Simulation summary

When monoclinic PtGeS4 [C2/m, No. 12] is calculated with r2SCAN+rVV10, the C_V at 50 K is 21.0 J/(mol K), the C_V at 100 K is 61.8 J/(mol K), the C_V at 200 K is 113.4 J/(mol K), the C_V at 298 K is 131.4 J/(mol K), the C_V at 600 K is 144.6 J/(mol K) and the C_V at 1000 K is 147.6 J/(mol K).